Calculated properties

- monoclinic C₈H₅MnO₃ (P2₁/c): r2SCAN+rVV10 convex hull distance ΔE_hull 308 meV per atom, atomisation energy per atom 5.35 eV atom⁻¹, volumetric mass density 1.83 g/cc
- tetragonal Th₂In (I4/mcm): Ziman's formula (on r2SCAN's electron-phonon coupling, with PBEsol's spin-orbit correction) r2SCAN phonon-limited temperature coefficient of resistivity α at 300 K with any correction for spin-orbit coupling 0.340 % per K
- monoclinic SrMnO₄ (strontium manganate(VI)) (P2₁/c): r2SCAN+U net magnetization 0.14 T
- glassy Si₀.₆₆Mg₀.₃₄O₁.₆₆: r2SCAN+rVV10 (remark: a learned potential made the glass) harmonic lattice specific heat C_V at 100 K 0.271 J/g·K, harmonic lattice specific heat C_V at 150 K 0.438 J/g·K, harmonic lattice specific heat C_V at 200 K 0.576 J/g·K, harmonic lattice specific heat C_V at 250 K 0.689 J/g·K, harmonic lattice specific heat C_V at 300 K 0.780 J/g·K, harmonic lattice specific heat C_V at 400 K 0.915 J/g·K
- orthorhombic HgSnBi₂ (Pmmn): r2SCAN+rVV10 volumetric mass density 10.53 g/cc, decomposition energy ΔE_d (compound minus competing phases) 95 meV per atom, atomisation energy per atom 2.23 eV atom⁻¹, D(E_F) 0.43 per eV per atom
- monoclinic Sn₆S₂SeTe₃ (C2/m), substitutional Po on the Te site (Po_Te) (site 2 of 2), 1 out of 9: r2SCAN (remark: doubtful: the cell's symmetry or starting geometry may have kept it from a lower structure) lattice parameter a 7.539 Å, b lattice parameter 13.01 Å, cell parameter along the c axis 7.479 Å, mean dopant-site bond length (CN = 6) 3.201 Å, change in average atomic volume 0.325 %
- cubic MgHf₃N₄ (Pm-3m), +3.6% shear deformation between [001] and [110]: HSE06 wavenumber of the lowest-lying optical phonon at the Brillouin zone centre (negative if imaginary) 141.5 cm-1
- monoclinic Sr₂Pt₂Bi₃ (C2/m): r2SCAN+rVV10 ε_1 at 633 nm -3.9, ε″(633 nm) 20
- Li2SrHfCl8 (P-1): r2SCAN+rVV10 convex hull distance ΔE_hull 65 meV per atom, atomisation energy per atom 4.17 eV atom⁻¹, volumetric mass density 3.03 g/cc, formation enthalpy with spin-orbit coupling -2.303 eV atom⁻¹
- KCuTcCl6 (P-31c): r2SCAN+rVV10 first-neighbor distance r(Tc–Cl) 2.37 Å, first-neighbor distance r(Cu–Cl) 2.48 Å, first-neighbor distance r(K–Cl) 3.07 Å
- PaAs(100)/BeTe(110) junction, coincidence cell 2: r2SCAN+rVV10 minimum distance across the interface d_min 2.47 Å, interface dipole Δ -0.890 eV
- orthorhombic Pt₄AgTiCu₄ (Pmmm), (100) biaxial strain, ε_∥ = -4.5%, ε_⊥ = 0: r2SCAN near-Fermi-level density of states (DOS, window half-width ≈ 0.2 eV) 0.423 states/eV per atom, strain energy E_s 87.44 meV per atom, avg. in-plane stress (+ = tension) -25.27 GPa
- orthorhombic LaMoB₄ (Pbam): r2SCAN shifted to the HSE06 gap n (E ∥ a, λ = 589 nm) 3.73, b-axis refractive index at 589 nm 4.24, index of refraction for c-polarized light (589 nm) 4.28
- tetragonal LaYO₂Te (I4mm): r2SCAN highest polar LO phonon frequency 543 cm-1
- monoclinic CsBiO₂ (C2/c), conduction-band electrons: HSE06 + spin-orbit coupling absolute Seebeck coefficient S(T = 600 K) at doping level N = 1e+18 cm⁻³ -669 μV K⁻¹, absolute Seebeck coefficient S(T = 600 K) at doping level N = 1e+19 cm⁻³ -471 μV K⁻¹, absolute Seebeck coefficient S(T = 600 K) at doping level N = 1e+20 cm⁻³ -276 μV K⁻¹, absolute Seebeck coefficient S(T = 600 K) at doping level N = 1e+21 cm⁻³ -100 μV K⁻¹
- tetragonal CuHg₂GaTe₄ (I-42m): r2SCAN+rVV10 shear modulus of elasticity 18.4 GPa, modulus of elasticity 49.1 GPa, Poisson's ratio 0.33, volumetric mass density 7.08 g/cc, bulk modulus (K) 49.3 GPa, A^U 0.84